Calculated properties

r2SCAN predicts that V3PtN (Pm-3m) has an E above hull of 0.0 meV atom⁻¹, a cohesive energy Ec of 5.83 eV atom⁻¹, a D(EF) of 0.37 per eV per atom, a bare linear specific-heat coefficient γb of 4.40 mJ/(mol K²), a density of 9.82 g/cc and a spin-orbit-corrected formation energy per atom of -0.928 eV atom⁻¹. r2SCAN+U predicts that Tl3Mo10O30 (C2/m) has an E above hull of 16 meV atom⁻¹, a D(EF) of 0.013 per eV per atom, a bare linear specific-heat coefficient γb of 1.3 mJ/(mol K²), a density of 5.43 g/cc and a spin-orbit-corrected formation energy per atom of -1.834 eV atom⁻¹.